Crystal & Symmetry & Theory & Result \\
\hline
trigonal ReBi$_2$O$_6$Cl & P$\bar{3}$m1, trigonal & r²SCAN+rVV10 & unit cell volume (10 atoms) 210.1 Å³; volume per atom 21.01 Å³ \\
cubic perovskite MoBaO$_3$ & Pm$\bar{3}$m, cubic & PBEsol & volume of the conventional unit cell 64.54 Å³; number of formula units Z 1 \\
VB & Pnma & r²SCAN & unit cell volume 71.96 Å³; number of formula units Z 4 \\
D019 InSc$_3$ & - & r²SCAN & unit-cell volume 185.1 Å³; number of atoms in the cell 8 \\